Formula, Space group, Theory, Result
orthorhombic Zr3GaN, "Cmcm, orthorhombic", r2SCAN, unit-cell volume 343.2 Å³; number of atoms in the cell 20; volume per atom 17.16 Å³
rhombohedral CaIn2BaCl6, "R3, rhombohedral", PBEsol, volume of the unit cell (hexagonal axes) 976.2 Å³; number of formula units Z 3
orthorhombic LaCoGe2Si, "Fmm2, orthorhombic", r²SCAN+rVV10, unit cell volume 355.7 Å³; number of formula units Z 4
cubic Cr23C6, "Fm-3m, cubic", "PET-OMat (a learned potential that was trained on PBE), at its own relaxed structure and not DFT's", volume of the unit cell 1170 Å³; number of formula units Z 4; volume per atom 10.09 Å³
monoclinic Sb3GaSe2S2Te2, "Cm, monoclinic", rVV10, cell volume V (20 atoms) 574.0 Å³
tetragonal ZrN, "P4/nmm, tetragonal", r2SCAN, volume of the unit cell 45.68 Å³; number of atoms in the cell 4; volume per atom 11.42 Å³
ZrWSi, Pnma, r2SCAN, unit cell volume (Z = 4) 202.0 Å³
orthorhombic HfTi2N2, "Immm, orthorhombic", r2SCAN, volume of the conventional unit cell 123.0 Å³; number of formula units Z 2
Cu4AgBe3, P4/mmm, r2SCAN, unit cell volume (8 atoms) 86.16 Å³
Ni2AuCu, Cmmm, LDA, cell volume 96.20 Å³; number of formula units Z 2; volume per atom 12.02 Å³
orthorhombic Sc2O2ClBr, "Pmm2, orthorhombic", r²SCAN+D3(BJ)-ATM, unit-cell volume 116.7 Å³; number of formula units Z 1
CeFe2Si2, I4/mmm, r2SCAN, cell volume (Z = 2) 164.4 Å³; volume per atom 16.44 Å³